Computed values

Within r2SCAN, BiAlCrO6 (bismuth aluminum chromium oxide) (P42nm, tetragonal) is found to have an rms vibrational amplitude of bismuth in the c direction at 298 K of 0.050 Å, a square root of the mean-square displacement (MSD) of Bi along an axis normal to c at 298 K of 0.060 Å, an rms vibrational amplitude of aluminum in the c direction at 298 K of 0.057 Å, a square root of the mean-square displacement (MSD) of Al along an axis normal to c at 298 K of 0.065 Å, an rms vibrational amplitude of chromium in the c direction at 298 K of 0.051 Å and a square root of the mean-square displacement (MSD) of Cr along an axis normal to c at 298 K of 0.059 Å.
MgGa2Se2S2 (R-3m, rhombohedral) was studied in r²SCAN+rVV10, where its rms vibrational amplitude of magnesium in the c direction at 298 K equals 0.121 Å, its square root of the mean-square displacement (MSD) of Mg along an axis normal to c at 298 K equals 0.108 Å, its rms vibrational amplitude of gallium in the c direction at 298 K equals 0.103 Å, its square root of the mean-square displacement (MSD) of Ga along an axis normal to c at 298 K equals 0.098 Å, its rms vibrational amplitude of selenium in the c direction at 298 K equals 0.103 Å and its square root of the mean-square displacement (MSD) of Se along an axis normal to c at 298 K equals 0.092 Å.
CaNi2O3(O2) (Pmmn, orthorhombic) was studied in r²SCAN+U, where its √⟨u_a²⟩ of O at 298 K equals 0.090 Å, its √⟨u_b²⟩ of O at 298 K equals 0.084 Å and its rms vibrational amplitude of oxygen in the c direction at 298 K equals 0.093 Å.
Within r2SCAN, Al2Si2O7 (C2/c, monoclinic) is found to have a √⟨u_a²⟩ of Al at 298 K of 0.064 Å, a √⟨u_b²⟩ of Al at 298 K of 0.057 Å, an rms vibrational amplitude of aluminum in the c direction at 298 K of 0.060 Å, a √⟨u_a²⟩ of Si at 298 K of 0.060 Å, a √⟨u_b²⟩ of Si at 298 K of 0.060 Å and an rms vibrational amplitude of silicon in the c direction at 298 K of 0.054 Å.
RbZn4P3 (rubidium zinc phosphide) (P4/mmm, tetragonal) was studied in r2SCAN, where its rms vibrational amplitude of rubidium in the c direction at 298 K equals 0.154 Å, its square root of the mean-square displacement (MSD) of Rb along an axis normal to c at 298 K equals 0.151 Å, its rms vibrational amplitude of zinc in the c direction at 298 K equals 0.137 Å, its square root of the mean-square displacement (MSD) of Zn along an axis normal to c at 298 K equals 0.111 Å, its rms vibrational amplitude of phosphorus in the c direction at 298 K equals 0.106 Å and its square root of the mean-square displacement (MSD) of P along an axis normal to c at 298 K equals 0.099 Å.
AuSiP (R3m, rhombohedral) was studied in r2SCAN, where its rms vibrational amplitude of gold in the c direction at 298 K equals 0.081 Å, its square root of the mean-square displacement (MSD) of Au along an axis normal to c at 298 K equals 0.152 Å, its rms vibrational amplitude of silicon in the c direction at 298 K equals 0.079 Å, its square root of the mean-square displacement (MSD) of Si along an axis normal to c at 298 K equals 0.086 Å, its rms vibrational amplitude of phosphorus in the c direction at 298 K equals 0.079 Å and its square root of the mean-square displacement (MSD) of P along an axis normal to c at 298 K equals 0.082 Å.
Within r2SCAN, Mg2B24C (P-4n2, tetragonal) is found to have an rms vibrational amplitude of magnesium in the c direction at 298 K of 0.091 Å, a square root of the mean-square displacement (MSD) of Mg along an axis normal to c at 298 K of 0.080 Å, an rms vibrational amplitude of boron in the c direction at 298 K of 0.057 Å, a square root of the mean-square displacement (MSD) of B along an axis normal to c at 298 K of 0.056 Å, an rms vibrational amplitude of carbon in the c direction at 298 K of 0.056 Å and a square root of the mean-square displacement (MSD) of C along an axis normal to c at 298 K of 0.051 Å.
Within r2SCAN, CaNbSbO6 (P-31c, trigonal) is found to have an rms vibrational amplitude of oxygen in the c direction at 298 K of 0.091 Å and a square root of the mean-square displacement (MSD) of O along an axis normal to c at 298 K of 0.087 Å.
Within r2SCAN, Zn2GeSiAs4 (I-4, tetragonal) is found to have an rms vibrational amplitude of zinc in the c direction at 298 K of 0.105 Å, a square root of the mean-square displacement (MSD) of Zn along an axis normal to c at 298 K of 0.103 Å, an rms vibrational amplitude of germanium in the c direction at 298 K of 0.083 Å, a square root of the mean-square displacement (MSD) of Ge along an axis normal to c at 298 K of 0.086 Å, an rms vibrational amplitude of silicon in the c direction at 298 K of 0.083 Å and a square root of the mean-square displacement (MSD) of Si along an axis normal to c at 298 K of 0.085 Å.
Within r2SCAN, Ca5(PO4)3Br (P63/m, hexagonal) is found to have an rms vibrational amplitude of bromine in the c direction at 298 K of 0.116 Å and a square root of the mean-square displacement (MSD) of Br along an axis normal to c at 298 K of 0.107 Å.
Ba2Ru3O10 (C2/m) was studied in r2SCAN, where its √⟨u_a²⟩ of O at 298 K equals 0.091 Å, its √⟨u_b²⟩ of O at 298 K equals 0.092 Å and its rms vibrational amplitude of oxygen in the c direction at 298 K equals 0.093 Å.
Cu2NiSiO5 (C2/m, monoclinic) was studied in r²SCAN+U, where its √⟨u_a²⟩ of Cu at 298 K equals 0.081 Å, its √⟨u_b²⟩ of Cu at 298 K equals 0.101 Å, its rms vibrational amplitude of copper in the c direction at 298 K equals 0.064 Å, its √⟨u_a²⟩ of Ni at 298 K equals 0.071 Å, its √⟨u_b²⟩ of Ni at 298 K equals 0.068 Å and its rms vibrational amplitude of nickel in the c direction at 298 K equals 0.077 Å.